DFT results

Q: What does PBE give for AgCu₂Al in P6̄m2 (on the lattice of AgCu2Sn)?
A: The N(E) within ~0.2 eV of EF is 0.359 states/eV per atom.

Q: What does revPBE give for MoP in P6̄m2?
A: The N(E) within ~0.2 eV of EF is 0.383 states/eV per atom and the ⟨vF⟩ is 6.285 10⁵ m/s.